DFT results

rhombohedral Ga5Al7O16 (space group R3m, #160) by r²SCAN → volume of the unit cell (hexagonal axes) 908.0 Å³, number of formula units Z 3, volume per atom 10.81 Å³
LiAg (space group R-3m) by GGA-PBE → volume of the unit cell (hexagonal axes, 6 atoms) 96.12 Å³, volume per atom 16.02 Å³
hexagonal MgAu3 (space group P63/mmc, #194) by PBE+D3(BJ) → volume of the unit cell 137.3 Å³, number of formula units Z 2
hexagonal Zr10Al3As3 (space group P-62m, #189) by GGA-PBE → volume of the unit cell (Z = 1) 323.8 Å³, volume per atom 20.24 Å³
monoclinic HfTiNbVO8 (space group Cm, #8) by GGA-PBEsol → volume of the unit cell (24 atoms) 295.0 Å³
monoclinic ordered Ta0.25Nb0.75N (space group C2/m, #12) by r²SCAN → volume of the unit cell (32 atoms) 340.8 Å³, volume per atom 10.65 Å³
L12 PtNi3 (space group Pm-3m, #221) by MEAM (force field) → volume of the unit cell 47.83 Å³, number of atoms in the cell 4, volume per atom 11.96 Å³
Cu2SnS3 (space group Imm2) by PET-OMat-S (machine-learned potential) → volume of the unit cell (12 atoms) 245.4 Å³
cubic niobium monoxide (space group Pm-3m, #221) by r²SCAN → volume of the unit cell 75.05 Å³, number of atoms in the cell 6, volume per atom 12.51 Å³
tetragonal Sr2ScS3F (space group I4mm, #107) by SevenNet-0 (machine-learned potential) → volume of the unit cell (14 atoms) 344.4 Å³
orthorhombic ordered Zr0.5Ti0.5Si (space group Amm2, #38) by r²SCAN → volume of the unit cell 130.4 Å³, number of atoms in the cell 8
Cd2SnGeO6 (space group R3) by GGA-PBEsol → volume of the unit cell (hexagonal axes) 340.6 Å³, number of formula units Z 3, volume per atom 11.35 Å³
MgSi3 (space group P-6m2) by RPBE → volume of the unit cell 67.56 Å³, number of formula units Z 1, volume per atom 16.89 Å³
tetragonal Pb2ZrTaO6 (space group P4/mmm, #123) by MACE-MPA-0 (machine-learned potential) → volume of the unit cell (10 atoms) 142.7 Å³
cubic TiIrCoSi (space group F-43m, #216) by GGA-PBEsol (remark: not the ground state) → volume of the unit cell (16 atoms) 205.3 Å³, volume per atom 12.83 Å³
cubic LaPdBi (space group F-43m, #216) by revPBE+D3 → volume of the unit cell 318.2 Å³, number of formula units Z 4